Compound	Symmetry	Functional	Result
Mn<sub>2</sub>La<sub>8</sub>Li<sub>3</sub>Sb<sub>3</sub>O<sub>24</sub>	P-1	r2SCAN+U	conventional cell volume (40 atoms) 507.2 Å³; volume per atom 12.68 Å³
La<sub>2</sub>PI<sub>2</sub>	P-3m1	vdW-DF3-opt2	conventional cell volume (5 atoms) 172.9 Å³